Calculated properties

[HSE06] In6Se7 (space group P21/m), Sb on Se's site, site 2e at 0.24 0.25 0.23: (0/−) charge transition level above the VBM = 0.00 eV, (0/−) charge transition level below the CBM = 0.31 eV
[LDA] tetragonal Fe₆GaTl (space group P4/mmm, #123), biaxially strained by +1.5% in the (001) plane: magnetic moment = 1.70 μ_B/atom
[r2SCAN] Zr2NbSi2 (space group P4/mbm), (201) surface: E_surf = 2.17 J m⁻²
[r2SCAN+U] monoclinic KCu₂Mg₂V₃O₁₂ (space group C2/c, #15): magnetic moment = 0.00 μ_B/atom
[r2SCAN+rVV10] spinel Y₂CdSe₄ (space group Fd3̄m, #227), T = 600 K: phonon thermal conductivity = 1.7 W/mK, monoisotopic lattice thermal conductivity = 1.7 W/mK, κph with boundary scattering for 100 nm grains = 1.1 W/mK, phonon thermal diffusivity Dph = 1.2 mm²/s, volumetric heat capacity at constant volume = 1.44 MJ/(m³ K), heat-capacity-weighted phonon–phonon linewidth in per cent of frequency = 3.9
[r2SCAN+rVV10 shifted to the HSE06 gap] trigonal NaAgPuCl₆ (space group P3̄1c, #163): refractive index in the long-wavelength limit = 1.97, ε_inf = 3.88, RI at 589 nm = 2.34, optical birefringence (λ → ∞) = 0.044, 589 nm birefringence = 0.362, direct-transition absorption onset at α = 1 × 10⁴ cm⁻¹ = 2.04 eV
[r2SCAN] orthorhombic IrAuB (space group Fddd, #70): mean Bader basin volume V_Bader of Ir = 16.1 Å3, mean Bader basin volume V_Bader of Au = 17.3 Å3, mean Bader basin volume V_Bader of B = 6.4 Å3
[r2SCAN+U] triclinic Ba₂CuMgMn₂F₁₄ (space group P1̄, #2): NV (300 K) = 5.5e+20 per cm³, E(VB) − E(VB−1) in the spin channel of the valence-band maximum = 0.12 eV, energy separation between the spin-up and spin-down valence-band maxima = 0.93 eV
[r2SCAN] Ga-1212 Sr₂EuCu₂GaO₇: computed bandgap = 0.21 eV
[r2SCAN] YNiIr2B (space group P4/mmm): bulk modulus K = 208 GPa
[r2SCAN] monoclinic Zr₂NiGe (space group P2₁/m, #11): (ρλ)_max (worst transport axis) = 22.6 ×10⁻¹⁶ Ω m²
[r2SCAN] BaAuInSn2 (space group I4mm) (remark: metallic, and in good metals electrons carry most of the heat): K/μ = 2.58, longitudinal sound velocity vL = 3.22 km s⁻¹, transverse elastic wave velocity vt = 1.62 km s⁻¹, mean sound speed = 1.82 km s⁻¹, θD = 178 K, κL,min = 0.39 W/mK
[r2SCAN] cubic V₂MnRu (space group Fm3̄m, #225): λ_dip (reflectance) = 410 nm, reflectivity at the bottom of the spectral dip = 51 %
[r2SCAN+U] triclinic CaFe₄(PO₄)₄ (space group P1, #1): magnetic moment = 0.00 μ_B/atom
[r2SCAN+rVV10] monoclinic Mn(SCN)₂ (space group C2/m, #12): formation energy per atom = -0.09 eV/atom
[HSE06] orthorhombic Mg₂CdO₃ (space group Immm, #71): computed smallest direct gap = 2.060 eV
[PET-OMAD-S (machine-learned potential)] YAlN2 (space group P3m1): bulk modulus K = 126 GPa
[r2SCAN+rVV10 with HSE06 band edges] F4̄3m SiC(100)/F4̄3m InP(100) heterojunction, lattice match 2: valence band step from the substrate to the film = 0.198 eV, conduction band step from the substrate to the film = 1.04 eV
[r2SCAN shifted to the HSE06 gap] trigonal YMg₂MnH₈ (space group P3̄m1, #164): computed absorption onset relative to the band gap = 0.63 eV, direct-transition absorption onset at α = 10 × 10⁴ cm⁻¹ = 3.35 eV, direct optical absorption coefficient α at λ = 589 nm = 0.00 per μm, ideal solar conversion efficiency of a 0.5 micron thick PV cell without phonon-assisted absorption = 5.5 %
[PBEsol] rhombohedral MgSc₂SiO₆ (space group R3̄, #148): volume = 9.9 Å³ per atom
[r2SCAN] Li2GdHoF8 (space group I-4): local magnetic moment on Gd excluding the Ho 4f moments = 6.87 μ_B
[r2SCAN+D3(BJ)] hexagonal ZrSe₂ (space group P6₃mc, #186), 2D sheet, 1L nanosheet: cleaving energy = 0.32 J m⁻²
[PET-OMat-S (machine-learned potential)] orthorhombic ordered AlP₀.₅As₀.₅ (space group Pca2₁, #29): volume = 20.3 Å³ per atom
[HSE06] SrCaYBiO6 (space group P-1), (100) surface, ending in O over O and O, from the bulk band edges: conduction band minimum below the vacuum level = 3.07 eV
[r2SCAN] hexagonal ZrPtGa (space group P6̄2m, #189): reflectance at a wavelength of 450 nm = 49 %, reflectance at a wavelength of 550 nm = 58 %, reflectance at a wavelength of 633 nm = 53 %, reflectance at a wavelength of 650 nm = 52 %
[r2SCAN] CePtGa (space group Pnma): Ce 5d electron count per atom (filled states) = 2.2, DOS-weighted average of E − EF over occupied Ce 5d states = -2.79 eV, Ce 4f electron count per atom (filled states) = 1.2, DOS-weighted average of E − EF over occupied Ce 4f states = -0.31 eV, Pt 5d electron count per atom (filled states) = 8.9, DOS-weighted average of E − EF over occupied Pt 5d states = -3.61 eV
[r2SCAN+rVV10] Cs2HgCdCl6 (space group Fm-3m): computed bandgap = 1.06 eV
[r2SCAN with spin–orbit coupling] trigonal Ta₂VTe₂Se₄ (space group P3m1, #156): magnetic anisotropy constant K = -8.37 MJ/m³, magneto-crystalline anisotropy energy E_MCA = -3.8 meV per magnetic atom, spin magnetization = 0.14 T
[r2SCAN] orthorhombic Fe₂Ni₃Rh₃ (space group Pmmm, #47): d(log moment)/d(log volume) = 0.66, bulk modulus −V(∂P/∂V) = 218 GPa
[r2SCAN] tetragonal Ba₄Sr₃Mg (space group P4/mmm, #123): plasma frequency ωp = 1.84 eV, root-mean-square Fermi velocity = 3.11 ×10⁵ m/s, ρ·λ = 49.5 ×10⁻¹⁶ Ω m², minimum plasma frequency = 1.09 eV, ωp,max = 2.12 eV, figure of merit ρλ along the optimal transport axis = 37.7 ×10⁻¹⁶ Ω m²
[r2SCAN] CaMgGe (space group P63/mmc): wavenumber of the lowest-lying optical phonon at the Brillouin zone centre (negative if imaginary) = -85.86 cm^-1
[r2SCAN+rVV10] Fm3̄m CdF₂(110)/Ia3̄ Gd₂O₃(110) junction: ideal work of separation = 2.25 J m⁻², shortest film–substrate distance = 2.16 Å, interfacial dipole energy = 0.908 eV